Simulation summary

- KTlAu4Nb2S8 (space group Pm): DFT-PBEsol unit-cell volume 416.5 Å³, number of atoms in the cell 16, volume per atom 26.03 Å³
- Mn3Pd4In (space group I4/mmm): DFT-PBEsol (remark: not the ground state) unit cell volume 239.9 Å³, number of atoms in the cell 16
- Ti2VTe4 (space group C2/m): r2SCAN+rVV10 volume of the unit cell (14 atoms) 342.9 Å³
- BaSrRuHfO6 (space group F-43m): MACE-MPA-0 (machine-learned potential) volume of the conventional unit cell 549.2 Å³, number of atoms in the cell 40
- CdZn3STe3 (space group Pmm2): DFT-r2SCAN unit-cell volume 221.3 Å³, number of formula units Z 1
- Au4In7Sb (space group Amm2): LAK unit cell volume (Z = 2) 624.7 Å³
- CaPtTeO6 (space group P312): DFT-r2SCAN unit cell volume 117.6 Å³, number of formula units Z 1
- zinc blende aluminum arsenide: DFT-PBE unit cell volume (8 atoms) 188.5 Å³
- CsCl-type AuLi: MS2 conventional cell volume 28.90 Å³, number of atoms in the cell 2
- MgZn2O3 (space group Pmn21): DFT-r2SCAN unit cell volume 141.7 Å³, number of formula units Z 2, volume per atom 11.81 Å³
- Ca3NbV12O32 (space group C2/m): r2SCAN+U conventional cell volume 1259 Å³, number of atoms in the cell 96
- cubic rubidium sulfide: DFT-r2SCAN cell volume (Z = 4) 469.1 Å³
- RbLiZnSe2 (space group I-4m2): DFT-r2SCAN volume of the unit cell (10 atoms) 243.7 Å³
- Zn3Cr3O8 (space group R-3m): DFT-r2SCAN cell volume V (hexagonal axes, Z = 3) 435.1 Å³, volume per atom 10.36 Å³
- NdFeO3 (space group Pnma): DFT-HSE06 cell volume V (Z = 4) 237.0 Å³
- Gd3Y5O12 (space group P1): DFT-r2SCAN cell volume V 609.2 Å³, number of atoms in the cell 40, volume per atom 15.23 Å³
- iridium monosulfide (IrS) (space group P42/mmc): r2SCAN+rVV10 conventional cell volume 67.24 Å³, number of formula units Z 2
- Li2Cu2O3 (space group P4/mmm): DFT-r2SCAN unit cell volume (Z = 1) 62.58 Å³
- MgCd2SnO4 (space group Imm2): DFT-PBEsol volume of the conventional unit cell 265.1 Å³, number of formula units Z 2
- Mg4CdHgCu2Se8 (space group Pm): DFT-PBEsol cell volume 400.0 Å³, number of atoms in the cell 16
- ordered ZnSe0.8Te0.2 (space group I-4m2): DFT (LDA) cell volume V 457.5 Å³, number of atoms in the cell 20
- krypton (Kr) (space group Fm-3m): rVV10 unit cell volume 167.5 Å³, number of atoms in the cell 4, volume per atom 41.88 Å³
- Hf4GaSi (space group I422): DFT-PBEsol cell volume V (Z = 2) 223.8 Å³, volume per atom 18.65 Å³
- CuPt-ordered InSb0.5As0.5 (space group R3m): PET-OMat-S (machine-learned potential) unit-cell volume (hexagonal axes, 12 atoms) 397.0 Å³, volume per atom 33.08 Å³
- ordered SnS0.5Se1.5 (space group Pmn21): rev-vdW-DF2 cell volume (12 atoms) 313.9 Å³
- BaCu3SbO5 (space group C2/c): DFT-r2SCAN unit cell volume 1267 Å³, number of atoms in the cell 80
- NaTlPuBr6 (space group P-31c): r2SCAN+U unit cell volume (18 atoms) 671.0 Å³, volume per atom 37.28 Å³
- zirconium cobalt hydride (ZrCoH3) (space group Cmcm): DFT-PBE conventional cell volume 158.6 Å³, number of formula units Z 4
- EuGa4 (space group I4/mmm): DFT-PBE unit cell volume 208.4 Å³, number of atoms in the cell 10
- WH (space group P63/mmc): MACE-MPA-0 (machine-learned potential) unit cell volume (Z = 2) 35.57 Å³, volume per atom 8.893 Å³
- ZnAlGaSe4 (space group I-4): DFT-PBE conventional cell volume (Z = 2) 349.6 Å³
- LaPd2Hg2 (space group Fmmm): DFT-PBEsol unit cell volume (Z = 4) 433.2 Å³